First-principles data

At the r²SCAN+rVV10 level, KTeI₃ [P1] shows a nearest neighbours (Te–I) of 2.85 Å and a nearest neighbours (K–I) of 3.48 Å.

According to r2SCAN, Y8NiGa2 [C2/m] has a nearest neighbours (Y–Ni) of 2.87 Å and a nearest neighbours (Y–Ga) of 2.98 Å.

At the r2SCAN level, rhodium iridium silicide (RhIr₂Si₂) [P-3m1] shows a nearest neighbours (Ir–Si) of 2.39 Å and a nearest neighbours (Rh–Si) of 2.52 Å.

At the r²SCAN+rVV10 level, C₂H₈ONI [P-1] shows a nearest neighbours (H–O) of 0.98 Å, a nearest neighbours (H–N) of 1.03 Å, a nearest neighbours (C–H) of 1.09 Å and a nearest neighbours (H–I) of 2.55 Å.

At the r²SCAN+rVV10 level, lithium magnesium indium selenide (LiMg₂InSe₄) [Pmn2₁] shows a nearest neighbours (Li–Se) of 2.53 Å, a nearest neighbours (Mg–Se) of 2.56 Å and a nearest neighbours (In–Se) of 2.59 Å.

At the r²SCAN+rVV10 level, Li2Pb3ThTe6 [C2/m] shows a nearest neighbours (Li–Te) of 3.05 Å, a nearest neighbours (Th–Te) of 3.11 Å and a nearest neighbours (Pb–Te) of 3.20 Å.

At the r2SCAN level, Gd₃CO₂ [Immm] shows a nearest neighbours (Gd–C) of 2.47 Å and a nearest neighbours (Gd–O) of 2.47 Å.

According to r2SCAN, NbNiIn [F-43m] has a nearest neighbours (Nb–Ni) of 2.58 Å and a nearest neighbours (Ni–In) of 2.58 Å.

According to r2SCAN, yttrium palladium phosphide (YPd₅P) [P4/mmm] has a nearest neighbours (Pd–P) of 2.45 Å and a nearest neighbours (Y–Pd) of 2.84 Å.

According to r2SCAN, AuZr6N4 [Cmcm] has a nearest neighbours (Zr–N) of 2.20 Å and a nearest neighbours (Au–Zr) of 2.76 Å.

At the r²SCAN+rVV10 level, C₃₀H₃₆Br₂N₂O₄ [P-1] shows a nearest neighbours (C–H) of 1.08 Å, a nearest neighbours (C–O) of 1.22 Å, a nearest neighbours (C–C) of 1.38 Å, a nearest neighbours (C–N) of 1.38 Å and a nearest neighbours (C–Br) of 1.89 Å.

According to r²SCAN+rVV10, C10H6N2O2 [P-1] has a nearest neighbours (C–H) of 1.08 Å, a nearest neighbours (C–N) of 1.16 Å, a nearest neighbours (C–O) of 1.22 Å and a nearest neighbours (C–C) of 1.36 Å.

At the r²SCAN+rVV10 level, thallium mercury bromide (TlHgBr₅) [C2/c] shows a nearest neighbours (Tl–Br) of 2.59 Å and a nearest neighbours (Hg–Br) of 2.69 Å.

At the r2SCAN level, RhPd3Cu2 [P4/mmm] shows a nearest neighbours (Pd–Cu) of 2.61 Å and a nearest neighbours (Rh–Pd) of 2.74 Å.

According to r2SCAN, intermetallic Sm₉Ga₄ [I4/m] has a nearest neighbours (Sm–Ga) of 2.98 Å.

According to r2SCAN, half-Heusler MnCoSb [F-43m] has a nearest neighbours (Co–Sb) of 2.53 Å and a nearest neighbours (Mn–Co) of 2.53 Å.